DFT-r2SCAN predicts that RbSnH [Ama2] has a bulk modulus B0 of 15 GPa.
DFT-r2SCAN predicts that Sc4Te5 [C2/m, #12] has a bulk modulus B0 of 48 GPa.
DFT-r2SCAN gives CrGeRh [P-62m, #189] a bulk modulus B0 of 161 GPa.
DFT-r2SCAN gives BiGaO3 [R3c, #161] a bulk modulus B0 of 117 GPa.